We ran PET-OMat-S (machine-learned potential) on Cu1 Mg3 Zn2 (Amm2) and found that its volume of the conventional unit cell is 219.0 Å³ and its number of formula units Z is 2. When La4 Nb1 S1 Se2 (Fmmm) is calculated with SevenNet-l3i5 (machine-learned potential), the volume of the conventional unit cell (Z = 8) is 1768 Å³ and the volume per atom is 27.62 Å³. When Ge1 Si1 Ti2 (C2/m) is calculated with r2SCAN meta-GGA, the volume of the conventional unit cell is 121.7 Å³ and the number of formula units Z is 2. When Ga1 N7 Sc7 (Cmcm) is calculated with r2SCAN meta-GGA, the volume of the conventional unit cell (60 atoms) is 720.0 Å³ and the volume per atom is 12.00 Å³. When Hf2 Ni4 Ta1 (I4/mmm) is calculated with r2SCAN meta-GGA, the volume of the conventional unit cell (Z = 2) is 205.7 Å³. We ran r²SCAN+rVV10 on Ba4Pt3Ge12Si4P4 (P-43n) and found that its volume of the conventional unit cell (54 atoms) is 1178 Å³. When Ag5 Pt3 (P4/mmm) is calculated with EAM (force field), the volume of the conventional unit cell is 129.1 Å³, the number of atoms in the cell is 8 and the volume per atom is 16.14 Å³. We ran r2SCAN meta-GGA on spinel hafnium(IV) nitride and found that its volume of the conventional unit cell is 739.2 Å³ and its number of formula units Z is 8.